Computed values

| Formula | Symmetry | Method | Remark | Result |
|---|---|---|---|---|
| Mg2SiGeAs4 | I-4 | HSE06 hybrid DFT | - | calculated VBM–CBM gap 1.85 eV |
| lanthanum cobalt tin antimonide (LaCo2SnSb) | P4/nmm | r2SCAN meta-GGA | - | electric field gradient Vzz at Sb -0.95 ×10²¹ V/m²; (Vxx − Vyy)/Vzz at the Sb site 0.00; Sb NQCC (absolute value) 12.5 MHz; highest zero-field quadrupole resonance frequency of the Sb nuclei 3.74 MHz |
| ScTaO4 | P21/c | HSE06 hybrid DFT | - | ε_inf 4.45; refractive index 2.11; birefringence magnitude 0.112; below-bandgap Fresnel reflectance 0.127; electronic polarizability volume 9.10 Å³ per formula unit |
| CrVO4-type VPO4 | Cmcm | Boltzmann equation in r2SCAN+U | without scattering by spins | ratio of κph along the most conductive direction to that along the least conductive (300 K, Boltzmann equation, r²SCAN+U) 1.41; minimum over directions of the lattice thermal conductivity κl at 300 K from Boltzmann transport using r2SCAN with a Hubbard U correction 18.22 W/mK; mean phonon thermal conductivity κph at 300 K calculated using r2SCAN with a Hubbard U correction 21.2 W/mK |